First-principles data

| Compound | Theory | Remark | Result |
|---|---|---|---|
| tetragonal YSi2(001) deposited on trigonal CaMg2Bi2(0001) | r²SCAN+rVV10 | this method failed a lab check: work of separation | work of separation 0.839 J/m² |
| orthorhombic AlTaO4(010) deposited on tetragonal HgCdTe2(001) [zincblende (100)] | r²SCAN+rVV10 | - | work of separation 0.474 J/m²; shortest distance across 2.60 Å; interface dipole 0.714 eV |
| P63/mmc BaAgP(10-10) on Fm-3m BaO(100) | r²SCAN+rVV10 | - | work of separation 0.61 J/m²; shortest distance across 2.28 Å; interface dipole 1.54 eV |
| trigonal CaMg2Sb2(10-11) deposited on rhombohedral Sb2Te2Se(0001) | r²SCAN+rVV10 | - | work of separation 0.337 J/m²; shortest distance across 3.03 Å; interface dipole -0.138 eV |
| Fm-3m HfN(100) on Fm-3m LiBr(100) | r²SCAN+rVV10 | this method failed a lab check: work of separation | work of separation 0.49 J/m² |
| CrSBr homobilayer | r²SCAN+rVV10 | - | work of separation 0.236 J/m²; shear stiffness 22.9 GPa/nm; gap between the layers' outermost nuclei 2.408 Å |
| cubic TaC(100) deposited on cubic YH2(111) | r²SCAN+rVV10 | - | work of separation 2.07 J/m²; shortest distance across 2.02 Å; contact potential 0.74 eV |
| tetragonal CuAlSe2(110) deposited on tetragonal ZnSnP2(110) | r²SCAN+rVV10 | - | work of separation 1.56 J/m²; shortest distance across 2.21 Å; interface dipole 0.09 eV |